SrCaTeSe (R3m) by r2SCAN+rVV10 -> computed least direct gap 2.70 eV